r²SCAN predicts that tetragonal GaRu4Ti5 (space group P4/mmm) has a formation energy of -0.74 eV/atom.
HSE predicts that a (111) slab of tetragonal potassium tetrabromopalladate(II) (space group P4/mmm) (Br-terminated, with K2PdBr2 beneath, from the bulk band edges) has a surface ionization energy of 6.91 eV.
r²SCAN gives the Si impurity in Cu at T = 800 K a free energy of segregation to grain boundaries of -0.407 eV, a segregation energy at the deepest site of -0.515 eV and a volume added per dissolved atom of 0.768 Å³.
HSE06 + SOC gives electrons in Sr3ScRhO6 (space group R-3c) a Seebeck coefficient at 300 K (doping 1e+18 per cm³) of -751 μV/K, a Seebeck coefficient at 300 K (doping 1e+19 per cm³) of -553 μV/K, a Seebeck coefficient at 300 K (doping 1e+20 per cm³) of -355 μV/K and a Seebeck coefficient at 300 K (doping 1e+21 per cm³) of -167 μV/K.
r²SCAN predicts that ZrTiC (space group Pmmn) has a log moment slope with log volume of -1.08 and a hydrostatic bulk modulus of 128 GPa.
SCAN+rVV10 gives La3ZnN (space group P4/mmm) a density of states within about 0.2 eV of the Fermi level of 0.869 states/eV per atom.
BLYP gives the (100) surface of ZrNb2VN4 (space group Imm2) (7.4 Å film) (remark: doubtful: it includes the strain energy of another functional's geometry) a surface energy of 2.08 J/m2.
r²SCAN predicts that ZrNiCd (space group Cmcm) has a states at the Fermi level per eV per atom of its element (Zr 4d) of 0.57, a states at the Fermi level per eV per atom of its element (Ni 3d) of 0.23 and a states at the Fermi level per eV per atom of its element (Cd 4d) of 0.005.
r2SCAN+DMFT at 600 K, paramagnetic gives hexagonal Mo3VLi2N6 (space group P6_3/mcm) (double counting: following, bands: r2scan, kelvin: 600) a paramagnet's gap by DMFT of 0.0 eV, a paramagnet's largest lasting local moment along one axis by DMFT of 0.90 μB and a largest instantaneous local moment along one axis by DMFT of 1.72 μB.
r2SCAN+rVV10 predicts that a sillenite-type Bi12GeO20(100)/calcium ferrite-type SrIn2O4(001) junction has a shortest distance across of 2.17 Å.
SCAN predicts that Pb2GeSi9 (space group P3m1) has a density of states within about 0.4 eV of the Fermi level of 0.180 states/eV per atom.
r2SCAN+rVV10 gives C10H12MnN2O6 (space group C2/c) a net magnetic moment of 0.00 μB/atom.